DFT results

[r2SCAN] EuMgPd (Pnma), interstitial F: binding energy of a single interstitial F atom = 4.75 eV, volume occupied by a single inserted F atom = 10.0 Å^3, change in the cell's net magnetic moment due to a single fluorine interstitial = -0.22 μ_B
[BEEF-vdW] Ga4Mg8Sr (I4/mmm), F_i: binding energy of a single interstitial F atom = 4.72 eV, volume occupied by a single inserted F atom = 1.7 Å^3, change in the cell's net magnetic moment due to a single fluorine interstitial = 0.00 μ_B